Simulation summary

crystal; symmetry; case; method; remark; result
ZrC5H5Br3 (cyclopentadienylzirconium tribromide); P-1, No. 2; mobile electrons; HSE06 + SOC; The electrons are so heavy that they may hop rather than move in bands, which the calculation assumes; "thermoelectric power at 600 K and a carrier density of 1e+18 cm⁻³ -786 μV/K; thermoelectric power at 600 K and a carrier density of 1e+19 cm⁻³ -588 μV/K; thermoelectric power at 600 K and a carrier density of 1e+20 cm⁻³ -389 μV/K; thermoelectric power at 600 K and a carrier density of 1e+21 cm⁻³ -184 μV/K"
NbV3O10; P-4m2, No. 115; mobile electrons; r2SCAN + SOC; -; "thermoelectric power at 600 K and a carrier density of 1e+18 cm⁻³ -712 μV/K; thermoelectric power at 600 K and a carrier density of 1e+19 cm⁻³ -514 μV/K; thermoelectric power at 600 K and a carrier density of 1e+20 cm⁻³ -315 μV/K; thermoelectric power at 600 K and a carrier density of 1e+21 cm⁻³ -123 μV/K"
Sr3W2O9; C2/c, No. 15; hole carriers; HSE06 + SOC; -; "thermoelectric power at 600 K and a carrier density of 1e+18 cm⁻³ 782 μV/K; thermoelectric power at 600 K and a carrier density of 1e+19 cm⁻³ 583 μV/K; thermoelectric power at 600 K and a carrier density of 1e+20 cm⁻³ 385 μV/K; thermoelectric power at 600 K and a carrier density of 1e+21 cm⁻³ 189 μV/K"
Cu3NbSeS3; R3m, No. 160; mobile electrons; HSE06 + SOC; -; "thermoelectric power at 600 K and a carrier density of 1e+18 cm⁻³ -700 μV/K; thermoelectric power at 600 K and a carrier density of 1e+19 cm⁻³ -502 μV/K; thermoelectric power at 600 K and a carrier density of 1e+20 cm⁻³ -306 μV/K; thermoelectric power at 600 K and a carrier density of 1e+21 cm⁻³ -125 μV/K"
Ca3SiO; Pnma; holes; r2SCAN + SOC; The undoped crystal's own electrons and holes change the coefficient by 10 μV/K or more up to 10¹⁸ per cm³ at 600 K and up to 10¹⁹ at 900 K, and the second set's often at heavier doping and lower temperature too. Those values hang on the gap, and on giving electrons and holes the same relaxation time. r2SCAN usually makes a gap too narrow. HSE06 gives these bands a gap of 0.62 eV; "thermoelectric power at 600 K and a carrier density of 1e+18 cm⁻³ 246 μV/K; thermoelectric power at 600 K and a carrier density of 1e+19 cm⁻³ 298 μV/K; thermoelectric power at 600 K and a carrier density of 1e+20 cm⁻³ 134 μV/K; thermoelectric power at 600 K and a carrier density of 1e+21 cm⁻³ 47 μV/K"
corundum-type Mg4Nb2O9; -; mobile electrons; r2SCAN + SOC; -; "thermoelectric power at 600 K and a carrier density of 1e+18 cm⁻³ -658 μV/K; thermoelectric power at 600 K and a carrier density of 1e+19 cm⁻³ -460 μV/K; thermoelectric power at 600 K and a carrier density of 1e+20 cm⁻³ -267 μV/K"
K2AuBi; Cmcm, No. 63; hole carriers; r2SCAN + SOC; The undoped crystal's own electrons and holes change the coefficient by 10 μV/K or more up to 10¹⁸ per cm³ at 900 K, and the second set's often at heavier doping and lower temperature too. Those values hang on the gap, and on giving electrons and holes the same relaxation time. r2SCAN usually makes a gap too narrow. HSE06 gives these bands a gap of 1.28 eV; "thermoelectric power at 600 K and a carrier density of 1e+18 cm⁻³ 724 μV/K; thermoelectric power at 600 K and a carrier density of 1e+19 cm⁻³ 526 μV/K; thermoelectric power at 600 K and a carrier density of 1e+20 cm⁻³ 330 μV/K; thermoelectric power at 600 K and a carrier density of 1e+21 cm⁻³ 146 μV/K"
LiSr3TaO6; R-3c; electrons; HSE06 + SOC; -; "thermoelectric power at 600 K and a carrier density of 1e+18 cm⁻³ -713 μV/K; thermoelectric power at 600 K and a carrier density of 1e+19 cm⁻³ -515 μV/K; thermoelectric power at 600 K and a carrier density of 1e+20 cm⁻³ -318 μV/K; thermoelectric power at 600 K and a carrier density of 1e+21 cm⁻³ -131 μV/K"
LiBeBO3; P-1, No. 2; hole carriers; HSE06 + SOC; The holes are so heavy that they may hop rather than move in bands, which the calculation assumes; "thermoelectric power at 600 K and a carrier density of 1e+18 cm⁻³ 845 μV/K; thermoelectric power at 600 K and a carrier density of 1e+19 cm⁻³ 647 μV/K; thermoelectric power at 600 K and a carrier density of 1e+20 cm⁻³ 449 μV/K; thermoelectric power at 600 K and a carrier density of 1e+21 cm⁻³ 250 μV/K"
Hg3Te2Cl2; I213; electrons; HSE06 + SOC; -; "thermoelectric power at 600 K and a carrier density of 1e+18 cm⁻³ -606 μV/K; thermoelectric power at 600 K and a carrier density of 1e+19 cm⁻³ -409 μV/K; thermoelectric power at 600 K and a carrier density of 1e+20 cm⁻³ -218 μV/K; thermoelectric power at 600 K and a carrier density of 1e+21 cm⁻³ -73 μV/K"
Ag4SiO4 (silver orthosilicate); P4_2/n, No. 86; hole carriers; HSE06 + SOC; -; "thermoelectric power at 600 K and a carrier density of 1e+18 cm⁻³ 668 μV/K; thermoelectric power at 600 K and a carrier density of 1e+19 cm⁻³ 470 μV/K; thermoelectric power at 600 K and a carrier density of 1e+20 cm⁻³ 275 μV/K; thermoelectric power at 600 K and a carrier density of 1e+21 cm⁻³ 107 μV/K"
Pd3P2Se6S2; P-3m1; electrons; r2SCAN + SOC; -; "thermoelectric power at 600 K and a carrier density of 1e+18 cm⁻³ -607 μV/K; thermoelectric power at 600 K and a carrier density of 1e+19 cm⁻³ -410 μV/K; thermoelectric power at 600 K and a carrier density of 1e+20 cm⁻³ -230 μV/K; thermoelectric power at 600 K and a carrier density of 1e+21 cm⁻³ -99 μV/K"
Sr3Ga2N4; C2/c; electrons; HSE06 + SOC; -; "thermoelectric power at 600 K and a carrier density of 1e+18 cm⁻³ -408 μV/K; thermoelectric power at 600 K and a carrier density of 1e+19 cm⁻³ -217 μV/K; thermoelectric power at 600 K and a carrier density of 1e+20 cm⁻³ -75 μV/K"
Pb2O(OH)I; C2/m, No. 12; hole carriers; r2SCAN + SOC; -; "thermoelectric power at 600 K and a carrier density of 1e+18 cm⁻³ 706 μV/K; thermoelectric power at 600 K and a carrier density of 1e+19 cm⁻³ 508 μV/K; thermoelectric power at 600 K and a carrier density of 1e+20 cm⁻³ 310 μV/K; thermoelectric power at 600 K and a carrier density of 1e+21 cm⁻³ 118 μV/K"
CaGa2Se2S2; Cccm, No. 66; mobile electrons; r2SCAN + SOC; -; "thermoelectric power at 600 K and a carrier density of 1e+18 cm⁻³ -535 μV/K; thermoelectric power at 600 K and a carrier density of 1e+19 cm⁻³ -342 μV/K; thermoelectric power at 600 K and a carrier density of 1e+20 cm⁻³ -185 μV/K; thermoelectric power at 600 K and a carrier density of 1e+21 cm⁻³ -70 μV/K"
HgZnTe2; Pmn21; holes; HSE06 + SOC; -; "thermoelectric power at 600 K and a carrier density of 1e+18 cm⁻³ 516 μV/K; thermoelectric power at 600 K and a carrier density of 1e+19 cm⁻³ 324 μV/K; thermoelectric power at 600 K and a carrier density of 1e+20 cm⁻³ 161 μV/K; thermoelectric power at 600 K and a carrier density of 1e+21 cm⁻³ 48 μV/K"